At the r2SCAN+rVV10 level, Rb3Ag2GaSeS3 in P21/c shows a unit-cell volume of 1204 Å³, a number of formula units Z of 4 and a volume per atom of 30.10 Å³.

According to DFT-r2SCAN, Ga<sub>2</sub>In<sub>4</sub>AsSb<sub>5</sub> in Pmm2 has a unit-cell volume (12 atoms) of 382.4 Å³ and a volume per atom of 31.87 Å³.

According to WC, the strontium calcium arsenide Sr<sub>7</sub>CaAs<sub>4</sub> in R3m has a unit-cell volume (hexagonal axes) of 1445 Å³, a number of atoms in the cell of 36 and a volume per atom of 40.15 Å³.

According to DFT (LDA), NaAgNb2O6 in R3 has a unit-cell volume (hexagonal axes) of 348.8 Å³, a number of atoms in the cell of 30 and a volume per atom of 11.63 Å³.

According to DFT (LDA), Mg<sub>2</sub>NiS<sub>3</sub>O in Amm2 has a unit-cell volume of 216.4 Å³ and a number of atoms in the cell of 14.

According to r2SCAN+rVV10, intermetallic AcAu<sub>2</sub> in P6/mmm has a unit-cell volume of 77.49 Å³, a number of atoms in the cell of 3 and a volume per atom of 25.83 Å³.

According to DFT-r2SCAN, Cu2ZnGeTe2S2 in Fmm2 has a unit-cell volume (32 atoms) of 724.2 Å³ and a volume per atom of 22.63 Å³.

According to r2SCAN+rVV10, the cesium copper zirconium selenide CsCuZrSe<sub>3</sub> in Cmcm has a unit-cell volume of 633.8 Å³ and a number of atoms in the cell of 24.

At the DFT (LDA) level, intermetallic TiPdAuIn in F-43m shows a unit-cell volume (16 atoms) of 264.0 Å³ and a volume per atom of 16.50 Å³.

According to DFT (LDA), SnF<sub>2</sub> (stannous fluoride) in P4<sub>2</sub>/mnm has a unit-cell volume of 106.9 Å³ and a number of atoms in the cell of 6.

At the SevenNet-l3i5 (machine-learned potential) level, CeAgSn in P63mc shows a unit-cell volume of 153.3 Å³ and a number of atoms in the cell of 6.

According to PET-OMat-S (machine-learned potential), intermetallic Mo<sub>8</sub>Cr in I4/mmm has a unit-cell volume of 276.5 Å³, a number of atoms in the cell of 18 and a volume per atom of 15.36 Å³.

At the DFT (LDA) level, SiGeO<sub>4</sub> in I4<sub>1</sub>md shows a unit-cell volume of 204.4 Å³, a number of formula units Z of 4 and a volume per atom of 8.516 Å³.

At the r2SCAN+D3(BJ) level, C4N5S3 in P-1 shows a unit-cell volume (24 atoms) of 324.5 Å³.

At the DFT-r2SCAN level, intermetallic PtAgIn<sub>6</sub> in P-6m2 (remark: doubtful: it relaxed to a cell whose proportions differ from the given one's by over 8%) shows a unit-cell volume of 194.5 Å³, a number of formula units Z of 1 and a volume per atom of 24.31 Å³.

According to DFT-PBEsol, Ti6TaMoGe4 in C2/m has a unit-cell volume (24 atoms) of 368.8 Å³ and a volume per atom of 15.37 Å³.

At the PET-OMAD-S (machine-learned potential) level, Si<sub>2</sub>Ge<sub>3</sub> in C2/m shows a unit-cell volume (20 atoms) of 430.5 Å³.

At the PET-OMat-S (machine-learned potential) level, the strontium rhenium silicide SrReSi in P4/nmm shows a unit-cell volume of 147.3 Å³ and a number of atoms in the cell of 6.

At the DFT-PBE level, the cobalt hafnium silicide Co<sub>4</sub>Hf<sub>4</sub>Si<sub>7</sub> in I4/mmm shows a unit-cell volume of 833.5 Å³ and a number of formula units Z of 4.

According to DFT-r2SCAN, Ag<sub>2</sub>GeS<sub>3</sub> in Cmc2<sub>1</sub> has a unit-cell volume of 536.9 Å³ and a number of atoms in the cell of 24.

According to DFT-HSE06, Ba<sub>3</sub>Sr<sub>2</sub>Ge<sub>2</sub>N<sub>6</sub> in C2/c has a unit-cell volume of 988.5 Å³ and a number of atoms in the cell of 52.

At the SCAN0 level, Ag<sub>2</sub>CuPSe<sub>4</sub> in I-4 shows a unit-cell volume (16 atoms) of 368.7 Å³.

At the DFT-r2SCAN level, the platinum tin phosphide Pt<sub>5</sub>SnP in P4/mmm shows a unit-cell volume (7 atoms) of 111.2 Å³ and a volume per atom of 15.89 Å³.

According to DFT (LDA), intermetallic Sr<sub>2</sub>Pb in Fm-3m has a unit-cell volume of 486.6 Å³ and a number of formula units Z of 4.

According to r2SCAN+rVV10, MnTe<sub>2</sub> (manganese ditelluride) in R-3m has a unit-cell volume (hexagonal axes) of 260.2 Å³ and a number of atoms in the cell of 9.

At the DFT-r2SCAN level, Pb<sub>6</sub>Se<sub>5</sub>Te in C2/m shows a unit-cell volume (24 atoms) of 729.0 Å³.

At the DFT-r2SCAN level, ThPd5Cu2 in I4/mmm shows a unit-cell volume (Z = 2) of 252.5 Å³ and a volume per atom of 15.78 Å³.

At the DFT-PBEsol level, WC-type molybdenum mononitride in P-6m2 shows a unit-cell volume (Z = 1) of 19.79 Å³.

At the DFT-PBEsol level, the manganese zinc boride MnZnB in Cmmm shows a unit-cell volume of 127.9 Å³ and a number of atoms in the cell of 12.

At the AM05 level, full-Heusler Co<sub>2</sub>TiGa shows a unit-cell volume of 189.8 Å³, a number of atoms in the cell of 16 and a volume per atom of 11.86 Å³.

At the HSEsol level, ZnSe (zinc selenide) shows a unit-cell volume of 179.0 Å³ and a number of formula units Z of 4.

According to DFT-HSE06, intermetallic HfTi<sub>2</sub>Zn<sub>3</sub> in P4/mmm has a unit-cell volume of 97.39 Å³, a number of atoms in the cell of 6 and a volume per atom of 16.23 Å³.